Computed values

Crystal  Symmetry  System  Method  Mean in-plane tensile surface stress [N/m]
CaFeO3  P21/c  (010) surface, ending in 2 O over Ca  r²SCAN  1.2